The V$_{\mathrm{Se}}$ defect in Ag$_{2}$MgSiSe$_{3}$S (space group Cm, #8) (position 2a, x/a = 0.66, y/b = 0, z/c = 0.25) was studied in DD-RSH-CAM, where its transition level above valence band (+2/0) equals 0.90 eV, its transition level below conduction band (+2/0) equals 1.53 eV, its transition level above valence band (0/-1) equals 1.93 eV, its transition level below conduction band (0/-1) equals 0.50 eV, its transition level above valence band (-1/-2) equals 2.29 eV and its transition level below conduction band (-1/-2) equals 0.14 eV.
Interstitial Pd in β-Si3N4 (space group P63/m) was studied in DD-RSH-CAM, where its zero phonon line (electron capture at charge +1) equals 4.06 eV, its mean phonon energy (electron capture at charge +1) equals 80 meV and its emission width at 300 K (electron capture at charge +1) equals 0.63 eV.
Within r²SCAN, AlMoSbO$_{6}$ (space group P-31c, #163) is found to have an energy above hull of 127 meV/atom, a cohesive energy of 5.33 eV/atom, a density of 5.97 g/cm³ and a formation energy with spin-orbit coupling of -2.125 eV/atom.
The (100) face of Ti$_{2}$NbO (space group Cmmm, #65) was studied in r²SCAN, where its surface energy equals 2.11 J/m².
Mn2Ni3Pt3 (space group Pmmm) was studied in r2SCAN+SOC, where its spin magnetisation equals 1.19 T.
Sc$_{2}$CrAgC (space group P4/mmm, #123) was studied in r²SCAN, where its reflectance (450 nm) equals 45 %, its reflectance (550 nm) equals 44 %, its reflectance (633 nm) equals 43 % and its reflectance (650 nm) equals 43 %.
Within r2SCAN+rVV10, KCl(100) [Fm-3m] on top of NdBO$_{3}$(101) [Pnma] is found to have a work of separation of 0.552 J/m², a shortest distance across of 2.57 Å and an interface dipole of -0.483 eV.
CaRu4Sb12 (space group Im-3) was studied in r²SCAN (remark: doubtful: the average over energy may be far from the value at the Fermi level itself, and can even change the other way), where its density of states within about 0.4 eV of the Fermi level equals 0.630 states/eV per atom.
Electron transport in K2NiF4-type Ba$_{2}$ZrO$_{4}$ was studied in r2SCAN+SOC, where its Seebeck coefficient at 300 K (doping 1e+18 per cm³) equals -522 μV/K, its Seebeck coefficient at 300 K (doping 1e+19 per cm³) equals -324 μV/K, its Seebeck coefficient at 300 K (doping 1e+20 per cm³) equals -131 μV/K and its Seebeck coefficient at 300 K (doping 1e+21 per cm³) equals -21 μV/K.
Within AM05, CaZnAgSi$_{2}$ (space group I-4m2, #119) is found to have a density of states within about 0.2 eV of the Fermi level of 0.205 states/eV per atom.
Cs$_{2}$NaAlAs$_{2}$ (space group Ibam, #72) was studied in r2SCAN+SOC, where its r2SCAN gap with the coupling equals 1.80 eV.
Within r²SCAN, Y$_{8}$CN$_{3}$S$_{3}$ (space group R-3m, #166) is found to have a resistivity times mean free path along worst axis of 31.6 ×10⁻¹⁶ Ω m².
FeI$_{2}$ (space group C2/m, #12) was studied in r2SCAN+U+rVV10, where its net moment equals 0.00 μB per atom.
MnCu$_{8}$ (space group I4/mmm, #139) was studied in r²SCAN, where its net moment equals 0.00 μB per atom.
SrTiIrO$_{6}$ (space group P312, #149) was studied in r2SCAN and HSE06, where its elastic constant (C11) equals 213 GPa, its elastic constant (C12) equals 106 GPa, its elastic constant (C13) equals 65.4 GPa, its elastic constant (C33) equals 111 GPa, its elastic constant (C44) equals 41.0 GPa and its elastic constant (C15) equals -17.6 GPa.
Ca$_{2}$Mn$_{3}$O$_{8}$ (space group C2/m, #12) was studied in r2SCAN+U, where its isochoric specific heat at 298 K equals 0.630 J/(g K).
CuAmCl$_{6}$ (space group C2/m, #12) was studied in r2SCAN+rVV10, where its magnetisation equals 0.23 T.
vacancy-ordered double perovskite Cs2TeBr6 (space group Fm-3m) was studied in r2SCAN+rVV10, where its rms displacement along one axis at 298 K (Cs) equals 0.176 Å, its rms displacement along one axis at 298 K (Te) equals 0.129 Å and its rms displacement along one axis at 298 K (Br) equals 0.169 Å.
Cu$_{4}$FeSe$_{4}$ (space group I-42m, #121) was studied in r2SCAN+SOC, where its magnetic anisotropy constant equals 0.15 MJ/m³, its magnetic anisotropy energy equals 0.17 meV per magnetic atom, its magnetic anisotropy field equals 1.4 T, its magnetic hardness parameter equals 1.63, its bound on the energy product equals 15 kJ/m³ and its spin magnetisation equals 0.27 T.
Ba$_{2}$Ti$_{2}$F$_{11}$ (space group P3$_{2}$21, #154) was studied in r2SCAN+U shifted to the HSE06 gap, where its refractive index at long wavelengths equals 2.61, its electronic permittivity equals 6.80, its refractive index at 589 nm equals 1.52, its birefringence at long wavelengths equals 0.704, its birefringence at 589 nm equals 0.058 and its onset of direct absorption at 1 per μm equals 0.49 eV.
Rb$_{2}$NiNp$_{3}$O$_{12}$ (space group R-3m, #166) was studied in r²SCAN, where its energy above hull equals 51 meV/atom, its cohesive energy equals 5.48 eV/atom, its density equals 6.16 g/cm³ and its formation energy with spin-orbit coupling equals -2.573 eV/atom.
Within r²SCAN, Cu2ZnZrS4 (space group I-42m) is found to have a distance to the next valence band of 0.00 eV.
Li$_{4}$Sr$_{3}$Sb$_{4}$ (space group Immm, #71) was studied in r2SCAN+SOC (remark: The undoped crystal's own electrons and holes change the coefficient by 10 μV/K or more up to 10²⁰ per cm³ at 300 K, up to 10²¹ at 600 K and up to 10²¹ at 900 K, and the second set's often at heavier doping and lower temperature too. Those values, of which some even have their sign reversed, hang on the overlap, and on giving electrons and holes the same relaxation time. r2SCAN can close a real gap. HSE06 gives these bands no gap), where its undoped conductivity over relaxation time (a, 300 K) equals 22 ×10¹⁸ per Ω m s, its undoped conductivity over relaxation time (a, 600 K) equals 24 ×10¹⁸ per Ω m s, its undoped conductivity over relaxation time (a, 900 K) equals 27 ×10¹⁸ per Ω m s, its undoped conductivity over relaxation time (b, 300 K) equals 57 ×10¹⁸ per Ω m s, its undoped conductivity over relaxation time (b, 600 K) equals 62 ×10¹⁸ per Ω m s and its undoped conductivity over relaxation time (b, 900 K) equals 68 ×10¹⁸ per Ω m s.
Co$_{3}$Mn$_{3}$Sn$_{2}$O$_{16}$ (space group Cm, #8) was studied in r2SCAN+U shifted to the HSE06 gap, where its refractive index at long wavelengths equals 2.50, its electronic permittivity equals 6.23, its refractive index at 589 nm equals 2.71, its birefringence at long wavelengths equals 0.236, its birefringence at 589 nm equals 0.312 and its onset of direct absorption at 1 per μm equals 2.74 eV.